Simulation summary

Compound  Symmetry  Theory  Remark  Result
KCu3S2  C2/m  r2SCAN+rVV10  -  magnetic moment per formula unit 0.00 μB
Co6Fe3Si3O16  C2  DFT-r2SCAN  -  net magnetic moment 22.00 μB per formula unit
Pt5B4  Cmcm  DFT-PBE  -  net moment per formula unit 0.00 μB
Li3FeO4(O2)  P-4c2  DFT-PBE  -  total magnetic moment 0.00 μB/formula unit
H2SiO2  Im-3  DFT-r2SCAN  -  total spin moment 0.00 μB/formula unit
MgSr2P2  Ibam  LAK  -  total spin moment per formula unit 0.00 μB
RuZr2Sr3O9  P-3m1  DFT-r2SCAN  another spin order may be lower  magnetic moment 2.00 μB per formula unit
rosiaite-type calcium metaantimonate  -  r2SCANh  -  total magnetic moment per formula unit 0.00 μB
BiCr2Sr5O10  I4/mmm  PBE+U  -  magnetic moment per formula unit 0.00 μB
AlIn2P3  I-4m2  DFT-HSE06  -  M_tot 0.00 μB per formula unit
Hg2Ag5CuPd8  P4/mmm  DFT-r2SCAN  -  total spin moment 0.00 μB per formula unit
Mn2CoB2  P4/mbm  DFT-r2SCAN  -  magnetic moment per formula unit 6.94 μB